First-principles data

La3CAs [Cmcm]; r²SCAN+rVV10; occupied As 4s band center relative to the Fermi level: -10.51 eV; As 4p orbital occupancy per atom: 3.8; occupied As 4p band center relative to the Fermi level: -2.62 eV
La6As3Te2Se [C2/m]; r²SCAN+rVV10; occupied As 4p band center relative to the Fermi level: -2.61 eV; Te 5s orbital occupancy per atom: 1.6; occupied Te 5s band center relative to the Fermi level: -12.00 eV; Te 5p orbital occupancy per atom: 4.4; occupied Te 5p band center relative to the Fermi level: -3.73 eV; Se 4p orbital occupancy per atom: 4.6
yttrium indium phosphide (Y2InP) [R-3m]; r²SCAN+rVV10; occupied P 3p band center relative to the Fermi level: -2.89 eV
barium indium arsenide (BaIn2As2) [R-3m]; r²SCAN+rVV10; occupied As 4s band center relative to the Fermi level: -11.00 eV; As 4p orbital occupancy per atom: 4.1; occupied As 4p band center relative to the Fermi level: -2.91 eV
CuAs2Se [P3m1]; r²SCAN+rVV10; occupied Se 4p band center relative to the Fermi level: -3.03 eV